Simulation summary

r2SCAN predicts that Ca2CuGe3Ir4 (P-4m2) has a convex hull distance ΔE_hull of 35 meV per atom, a cohesive energy per atom of 5.42 eV/atom, a density of states at the Fermi energy of 0.34 per eV per atom, a Sommerfeld parameter γ from the bare DOS at EF of 8.1 mJ/(mol K²), a ρ of 10.66 g/cm³ and an E_form (SOC) of -0.577 eV/atom. harmonic phonons (r2SCAN+U, with PBEsol+U's Born charges) gives Mn8O48SbTe8Y7 (P-1) (element: Sb) an upper limit over lower limit of the lowest-frequency gap in the r2SCAN+U phonon spectrum (set to 1 without a gap) of 1.02, a zero-point energy (r2SCAN+U) of 69.9 meV per atom, a vibrational entropy at 298 K (r2SCAN+U) of 1318 J/(mol K), a harmonic isochoric heat capacity at 298 K from r2SCAN with a Hubbard U correction of 1339 J/(mol K), a mean antimony vibration frequency ⟨ω⟩ at the r²SCAN+U level of 103 cm-1 and an average force constant of antimony (r²SCAN+U) of 121 N/m.